Computed values

According to LDA, Ge2 Nb1 Si2 Ti3 [Pmmm, orthorhombic] has a unit cell volume of 119.6 Å³ and a number of formula units Z of 1. According to MACE-MPA-0 (machine-learned potential), Co1 Ga5 Lu1 [P4/mmm, tetragonal] has a unit cell volume (Z = 1) of 118.4 Å³ and a volume per atom of 16.92 Å³. At the HSE level, Pt2Al [I4/mmm] shows a unit cell volume (Z = 2) of 87.13 Å³. At the r2SCAN+D3 level, tetragonal LaOCl [P4/nmm] shows a conventional cell volume of 116.2 Å³, a number of formula units Z of 2 and a volume per atom of 19.37 Å³. According to r²SCAN, VBBiO [P4/nmm] has a cell volume of 124.4 Å³ and a number of formula units Z of 2. At the r2SCAN+rVV10 level, Sb2 Sr1 Zn1 [I4/mmm, tetragonal] shows a volume of the conventional unit cell of 438.9 Å³ and a number of formula units Z of 4. According to PBE+D3, Ag1 As2 Cu1 S2 [Pmn21, orthorhombic] has a volume of the unit cell of 254.6 Å³ and a number of atoms in the cell of 12. At the GGA-PBEsol level, SnGe2O6 [C2/c] shows a unit cell volume (36 atoms) of 480.8 Å³ and a volume per atom of 13.36 Å³. According to HSE, CdAl2SiN4 [Pmn21] has a unit cell volume of 177.3 Å³ and a number of formula units Z of 2. At the r²SCAN level, ZnInAsSe [R3m] shows a unit cell volume (hexagonal axes) of 310.0 Å³ and a number of formula units Z of 3. At the vdW-DF3-opt2 level, CaAsF [Cmcm] shows a unit cell volume (12 atoms) of 217.8 Å³. At the GGA-PBEsol level, Ca2In [Pnma] shows a unit cell volume (Z = 4) of 369.8 Å³.